Mg$_{2}$LaBa (Pmm2, No. 25) was studied in r2SCAN meta-GGA, where its ⟨q$_{Bader}$⟩(Ba) equals 0.77 e, its ⟨q$_{Bader}$⟩(La) equals 0.67 e and its ⟨q$_{Bader}$⟩(Mg) equals -0.72 e.
Interstitial O ($\mathrm{O_{i}}$) in Sr$_{2}$TiO$_{9}$P$_{2}$ (Cc, No. 9) (at the defect's most favorable μ limit) was studied in r2SCAN with HSE06 band edges, where its defect formation energy of the +2 charge state for E$_{F}$ at the valence band edge equals 0.35 eV, its defect formation energy of the +1 charge state for E$_{F}$ at the valence band edge equals 1.25 eV, its defect formation energy of the 0 charge state for E$_{F}$ at the valence band edge equals 2.86 eV, its defect formation energy of the -1 charge state for E$_{F}$ at the valence band edge equals 6.31 eV and its defect formation energy of the -2 charge state for E$_{F}$ at the valence band edge equals 8.66 eV.
Within r2SCAN meta-GGA, Al$_{12}$Cu$_{5}$Ca$_{2}$ (R$\bar{3}$m, No. 166) is found to have a formation enthalpy of -0.22 eV per atom.
Within r2SCAN+U, MoTiSr$_{2}$O$_{6}$ (P2$_{1}$/c, No. 14) is found to have an average volume per atom of 12.4 Å³ per atom.
The (100) surface of ScGeO (P4/nmm) (ending in ScGeO over ScGeO) was studied in r2SCAN meta-GGA, where its specific surface energy equals 1.11 J m-2.
InTi$_{3}$C (Cmmm, No. 65) was studied in DFT (PBEsol), where its average volume per atom equals 15.4 Å³ per atom.
Within r2SCAN+U+rVV10, CoAgKBr$_{4}$ (I$\bar{4}$, No. 82) is found to have an E_above_hull of 72 meV atom⁻¹ and a density of 3.95 g cm⁻³.
Within r2SCAN+rVV10, CdNdFrSe$_{3}$ (Cmcm, No. 63) is found to have a formation enthalpy of -1.58 eV per atom.
Sn at the Sb position ($\mathrm{Sn_{Sb}}$) in RbSbBrF$_{3}$ (P$\bar{1}$, No. 2) was studied in r2SCAN with HSE06 band edges, where its (+/0) CTL above the VBM equals 1.64 eV, its (+/0) CTL below the CBM equals 3.13 eV, its (0/-) CTL above the VBM equals 1.66 eV and its (0/-) CTL below the CBM equals 3.12 eV.
Ac2MgRuO6 (Fm-3m) was studied in HSE06 hybrid DFT, where its calculated smallest direct band-gap energy E$_{g}$,dir equals 1.92 eV.
La2NiCu2 (C2/m) was studied in r2SCAN meta-GGA, where its interband part of Im ε(ω) at a photon energy of 0.5 eV equals 88, its interband part of Im ε(ω) at a photon energy of 0.75 eV equals 56, its interband part of Im ε(ω) at a photon energy of 1 eV equals 38, its interband part of Im ε(ω) at a photon energy of 1.25 eV equals 33, its interband part of Im ε(ω) at a photon energy of 1.5 eV equals 27 and its interband part of Im ε(ω) at a photon energy of 2 eV equals 17.
Within HSEsol+SOC, B19 IrMo ((001)-plane biaxial strain: -2%) is found to have a calculated energy band gap of 0.00 eV. As measured, unstrained IrMo (Pmma) has a band gap of 0 eV (a metal, no gap).
Within r2SCAN+rVV10, MnK$_{2}$Se$_{2}$ (Ibam, No. 72) (temp. 300 K) is found to have a 3rd-order/2nd-order force ratio in percent for thermal displacements with classical statistics of 25, a percentage share of four-phonon interactions in the scattering of heat-conducting phonons of 12 and a percentage contribution of tunneling to thermal conductivity of 9.
Within r2SCAN meta-GGA, Cs3HSe2O8 (C2/m) is found to have a bulk modulus B of 22 GPa.
W$_{6}$VNb (P4/mmm, No. 123) was studied in r2SCAN meta-GGA, where its abs. cross section per particle volume (small sphere in water, 400–700 nm) equals 11 μm²/μm³ and its abs. cross section per particle volume (small sphere in water, 700–1350 nm) equals 4.3 μm²/μm³.
Cu at the Zn position ($\mathrm{Cu_{Zn}}$) in β-Zn$_{2}$P$_{2}$O$_{7}$ was studied in r2SCAN with HSE06 band edges, where its no. of unpaired e⁻ (charge +1) equals 0.00, its no. of unpaired e⁻ (charge 0) equals 1 and its no. of unpaired e⁻ (charge -1) equals 0.00.